[r2SCAN+U] Cu1 Eu2 Ge4 O12 (#2): V/N = 13.6 Å³/atom
[r2SCAN, from the optical spectrum] N6 Ti5 (#12): intraband plasma frequency = 4.43 eV
[r2SCAN] Ag1 Al1 Cu2 Se4 (#121): density of states at the Fermi level = 0.80 per eV per atom
[r2SCAN+rVV10] Ca1 La2 N1 (#164): V/N = 29.9 Å³/atom